Calculated properties

A sodium vacancy defect in KNaNdTaO<sub>5</sub> (No. 129) was studied in r2SCAN with HSE06 band edges, where its emission width at 300 K (electron capture at charge 0) equals 0.81 eV.